{"formula": "tetragonal BiNiPtO6", "sg": "P42nm, no. 102", "xc": "r2SCAN+U", "net spin moment [Bohr magnetons per atom]": 0.0}
{"formula": "rhombohedral GaAl7O12", "sg": "R-3, no. 148", "case": "at a temperature of 300 K", "xc": "DFT-r2SCAN", "median mean free path of heat-carrying phonons [nm]": 98, "median group velocity of heat-carrying phonons [km/s]": 5.9, "median lifetime of heat-carrying phonons [ps]": 15}